| Formula | Space group | System | Functional | Remark | Result | measured |
|---|---|---|---|---|---|---|
| CdZnS2 | No. 156 | +1.5% uniaxial strain along [1-100], other dimensions held | HSE06@PBE | - | theoretical band gap 2.2 eV | - |
| Ba2Sn3O7(OH)2 | No. 2 | - | r2SCAN+rVV10 | - | density 6.18 g/cm³; energy above competing phases 107 meV/atom; cohesive energy 4.89 eV/atom | - |
| Li3RaHg2 | P6/mmm | - | r2SCAN, for the best-conducting or the mean polarisation | - | energy of the lowest plasmon for the best-conducting or the mean polarisation 4.39 eV | - |
| SnGeSe4 | I-4 | - | HSE06@PBE | - | theoretical band gap 2.2 eV | - |
| HfTa2C3 | No. 139 | - | PBEsol | - | elastic constant C33 709.7 GPa; elastic constant C44 189.4 GPa; Drude plasma energy (mean over directions) 6.779 eV; Drude plasma energy (in the basal plane) 6.656 eV; Drude plasma energy (along c) 7.019 eV; resistivity times mean free path, ρλ (mean over directions) 9.137 10⁻¹⁶ Ω m² | - |
| Mg2GeS4 | Pnma | temperature: 300 | Boltzmann equation in PET-MAD, on a structure that the potential relaxed and DFT didn't | - | share of the lattice thermal conductivity that is tunnelling between modes at 300 K by the Boltzmann equation in a learned potential 8 %; share of the heat-carrying phonons' scattering that is by four-phonon collisions at 300 K by the Boltzmann equation in a learned potential 5 %; free path beyond which half of the heat is carried at 300 K by the Boltzmann equation in a learned potential 36.2 nm | - |
| ZnSe (zinc monoselenide) | No. 194 | - | r2SCAN | - | density 6.312 g/cm³; mean distance to the nearest neighbour 2.668 Å; lattice constant a 3.783 Å; lattice constant c 6.128 Å; shortest distance from Zn to another atom 2.668 Å | ZnSe (zincblende, F-43m): density 5.27 g/cm³ |
| MgMoTeO6 (magnesium tellurite molybdate) | No. 18 | - | r2SCAN+rVV10 | - | density 4.91 g/cm³; energy above competing phases 11 meV/atom; cohesive energy 5.10 eV/atom | - |
| rock-salt KBr | Fm-3m | - | PBE | - | Poisson's ratio (Hill average) 0.266; longitudinal speed of sound in a polycrystal 2.999 km/s; transverse speed of sound in a polycrystal 1.693 km/s; elastic Debye temperature 167.1 K | Poisson's ratio 0.272 (rock salt, 293 K, Hill average of single-crystal constants, resonance), longitudinal speed of sound 3.032 km/s (NaCl structure, polycrystal, derived from elastic constants and density, VRH average), transverse speed of sound 1.685 km/s (NaCl structure, polycrystal, derived from elastic constants and density, VRH average), Debye temperature 174 K (near absolute zero) |
| SnHfO3 | No. 148 | two-dimensional structure, 1 layer | LDA | - | cleavage energy 0.3 J/m² | - |
| KCuCoS2 | No. 119 | - | r2SCAN | - | energy of formation -0.7 eV per atom | - |
| Hg4CoI10 | I-4 | - | r2SCAN+U | the magnetic order is undecided | net moment 0.2 μB per atom | - |
| BaPbCl2F2 | No. 99 | - | r2SCAN+rVV10 | - | density 5.85 g/cm³; energy above competing phases 13 meV/atom; cohesive energy 4.51 eV/atom | - |
| Li2Fe2O5 | No. 12 | - | r2SCAN+U | - | net moment 0.0 μB per atom | - |
| MoAg | No. 65 | - | PBEsol | - | volume 16 Å³ per atom | - |
| VNbO4(010) slab | No. 14 | 9.4 Å film | r2SCAN+D3(BJ) | doubtful: it includes the strain energy of another functional's geometry | surface energy 1.3 J/m² | - |
| Na2LuO2 | R-3m | - | r2SCAN+rVV10 | - | least plasma energy over polarisations 0.21 eV; share of sunlight that a flat surface absorbs 52 %; plasmonic quality −ε1/ε2 at 633 nm 0.00; reflectance at 633 nm 56 %; transmittance of daylight through a film 10 nm thick 95 %; contrast of the reflectance between polarisations at 633 nm 59 points | - |
| HfSiC2 | No. 160 | - | LDA | doubtful | mean electron mass 0.64 electron masses | - |
| KLiTe | No. 129 | +1% uniaxial strain along [001] | PBEsol | - | mean transverse strain -0.283 % | - |
| MnNiZn2Te4 | No. 25 | +1% biaxial strain in the (001) plane | PBEsol | doubtful: the k-mesh, or the interpolation on it, may be too coarse | net moment 0.4 μB per atom | - |
| Ca3SbCl3 | No. 221 | - | SCAN | - | mean electron mass 0.46 electron masses | - |
| GaAl2AsN4 | No. 121 | - | PBEsol | - | volume 12 Å³ per atom | - |
| orpiment (arsenious sulfide) | - | two-dimensional structure, 1 layer | rev-vdW-DF2 | - | cleavage energy 0.3 J/m² | - |
| Cs2SrCdBr6 | No. 87 | - | r2SCAN+rVV10 | - | net moment 0.0 μB per atom | - |